r²SCAN+rVV10 shifted to the HSE06 gap run on C20H18I4N4O2 in P-1, #2 finished: electronic permittivity = 8.89, birefringence at long wavelengths = 2.837, birefringence at 589 nm = 1.904, onset of direct absorption at 1 per μm = 0.83 eV, calculated onset above band gap = 0.00 eV